DFT results

TM gives VInMg₂O₆ [R3] a volume of the conventional unit cell (hexagonal axes) of 320.0 Å³, a number of formula units Z of 3 and a volume per atom of 10.67 Å³. r2SCAN+rVV10 predicts that Bi₂O₂S [I4/mmm] has a conventional cell volume of 174.8 Å³ and a number of formula units Z of 2. HSE12s gives Ti₃C [Cmcm] a unit cell volume of 210.0 Å³, a number of atoms in the cell of 16 and a volume per atom of 13.13 Å³. r2SCAN gives Cd2SnO4 [Fd-3m] a cell volume of 776.7 Å³ and a number of formula units Z of 8. r2SCAN predicts that La₃KTe₄ [R3̄m] has a volume of the unit cell (hexagonal axes) of 878.4 Å³ and a number of atoms in the cell of 24. PBEsol predicts that WNb [Pm-3m] has a conventional cell volume of 32.97 Å³ and a number of atoms in the cell of 2. r2SCAN+U predicts that Ni₂Rb₂TeO₆ [C2/m] has a conventional cell volume (22 atoms) of 318.6 Å³. PBEsol gives In₃ZnAu₂Y₂Ca [Imm2] a cell volume (36 atoms) of 796.0 Å³. rVV10 gives C₈H₈O₂Te₂ [P1̄] a volume of the unit cell of 229.9 Å³ and a number of atoms in the cell of 20. PBEsol gives MoWSi₄ [C2/m] a cell volume V of 160.4 Å³, a number of formula units Z of 2 and a volume per atom of 13.36 Å³. r2SCAN predicts that ZrSc₂Ba₃S₅O₄ [P1] has a volume of the unit cell (15 atoms) of 310.5 Å³. PBEsol gives Nb₂CPb [P6₃/mmc] a cell volume (8 atoms) of 129.2 Å³ and a volume per atom of 16.15 Å³. rev-vdW-DF2 gives MnSTe [P2/m] a unit cell volume of 125.5 Å³ and a number of atoms in the cell of 6. vdW-DF-cx gives ThBi₂₆Se₁₉S₃ [R3] a volume of the unit cell (hexagonal axes) of 4351 Å³ and a number of atoms in the cell of 147. PET-OMat-S (machine-learned potential) predicts that Mg4CdO5 [Immm] has a volume of the unit cell (20 atoms) of 211.0 Å³. PBEsol predicts that LiV3Mo6N12 [P21/c] has a cell volume V of 425.0 Å³ and a number of formula units Z of 2.